First-principles data

| formula | space group | observed | functional | result |
|---|---|---|---|---|
| orthorhombic In2Cu3Pd3 | Pmmm | - | r2SCAN | energy above hull 59 meV/atom; cohesive energy 3.91 eV/atom; states at Fermi level 0.27 per eV per atom; unenhanced Sommerfeld coefficient 5.20 mJ/(mol K²); density 10.29 g/cm³ |
| Zr2CBi2 | R-3m | - | r²SCAN+rVV10 | energy above hull 9 meV/atom; cohesive energy 5.63 eV/atom; states at Fermi level 0.32 per eV per atom; unenhanced Sommerfeld coefficient 3.80 mJ/(mol K²); density 8.98 g/cm³; formation energy with spin-orbit coupling -0.668 eV/atom |
| monoclinic Cu8Pt2Rh | C2/m | - | r2SCAN | energy above hull 52 meV/atom; cohesive energy 4.43 eV/atom; states at Fermi level 0.36 per eV per atom; unenhanced Sommerfeld coefficient 9.2 mJ/(mol K²); density 12.11 g/cm³; formation energy with spin-orbit coupling -0.061 eV/atom |
| Mo2Ir3B5 | Imm2 | - | r2SCAN | energy above hull 0.0 meV/atom; cohesive energy 6.76 eV/atom; states at Fermi level 0.31 per eV per atom; unenhanced Sommerfeld coefficient 7.3 mJ/(mol K²); density 12.88 g/cm³; formation energy with spin-orbit coupling -0.392 eV/atom |
| hexagonal ZnNi4Y | P-6m2 | - | r2SCAN | energy above hull 23 meV/atom; cohesive energy 4.37 eV/atom; states at Fermi level 0.81 per eV per atom; unenhanced Sommerfeld coefficient 11.40 mJ/(mol K²); density 7.84 g/cm³ |
| hexagonal Ga6Rh4Sr | P-6m2 | - | r2SCAN | energy above hull 108 meV/atom; cohesive energy 4.28 eV/atom; states at Fermi level 0.47 per eV per atom; unenhanced Sommerfeld coefficient 12.1 mJ/(mol K²); density 8.32 g/cm³ |
| orthorhombic Zn4Cu3Mn | Pmma | - | r2SCAN | energy above hull 34 meV/atom; cohesive energy 2.69 eV/atom; states at Fermi level 0.29 per eV per atom; unenhanced Sommerfeld coefficient 5.52 mJ/(mol K²); density 8.18 g/cm³ |
| tetragonal Al4Fe2Sc | I4/mmm | - | r2SCAN | energy above hull 88 meV/atom; cohesive energy 4.27 eV/atom; states at Fermi level 0.53 per eV per atom; unenhanced Sommerfeld coefficient 8.82 mJ/(mol K²); density 4.22 g/cm³ |
| orthorhombic Ni5BaAs2 | Immm | - | r2SCAN | energy above hull 189 meV/atom; cohesive energy 4.17 eV/atom; states at Fermi level 0.72 per eV per atom; unenhanced Sommerfeld coefficient 13.60 mJ/(mol K²); density 7.78 g/cm³ |
| Sr2HfRuO6 | Fm-3m | - | r2SCAN | energy above hull 16 meV/atom; cohesive energy 6.16 eV/atom; states at Fermi level 0.25 per eV per atom; unenhanced Sommerfeld coefficient 6.0 mJ/(mol K²); density 7.05 g/cm³; formation energy with spin-orbit coupling -2.836 eV/atom |
| PrFe4P12 | Im-3 | Sommerfeld coefficient 1200 mJ/(mol K²) (filled skutterudite, Cel/T in 6 T field, approximate) | r2SCAN | energy above hull 16 meV/atom; states at Fermi level 0.37 per eV per atom; unenhanced Sommerfeld coefficient 15.0 mJ/(mol K²); density 5.16 g/cm³ |
| monoclinic Au6Ag2Sb | C2/m | - | r2SCAN | energy above hull 109 meV/atom; cohesive energy 3.15 eV/atom; states at Fermi level 0.34 per eV per atom; unenhanced Sommerfeld coefficient 7.29 mJ/(mol K²); density 14.97 g/cm³; formation energy with spin-orbit coupling 0.056 eV/atom |
| tetragonal InPt6Mg | P4/mmm | - | r2SCAN | energy above hull 2 meV/atom; cohesive energy 5.30 eV/atom; states at Fermi level 0.78 per eV per atom; unenhanced Sommerfeld coefficient 14.64 mJ/(mol K²); density 17.35 g/cm³; formation energy with spin-orbit coupling -0.496 eV/atom |
| Pt5Ga3 | Pbam | - | r2SCAN | energy above hull 21 meV/atom; cohesive energy 5.21 eV/atom; states at Fermi level 0.29 per eV per atom; unenhanced Sommerfeld coefficient 5.52 mJ/(mol K²); density 16.52 g/cm³; formation energy with spin-orbit coupling -0.549 eV/atom |
| monoclinic Pd3MnAg3O8 | C2/m | - | r2SCAN | energy above hull 99 meV/atom; cohesive energy 3.78 eV/atom; states at Fermi level 0.019 per eV per atom; unenhanced Sommerfeld coefficient 0.8 mJ/(mol K²); density 6.73 g/cm³ |
| hexagonal Zn4Mg6Ba | P-6m2 | - | r2SCAN | energy above hull 9 meV/atom; cohesive energy 1.80 eV/atom; states at Fermi level 0.39 per eV per atom; unenhanced Sommerfeld coefficient 10.0 mJ/(mol K²); density 3.77 g/cm³ |